DFT results

1. Ni2PdCoFe4 in P4/mmm: PW91 (remark: another spin order may be lower) total magnetic moment 14.68 μB/formula unit
2. CaCo2(PO4)2 in C2/c: r2SCAN+U magnetic moment per formula unit 3.00 μB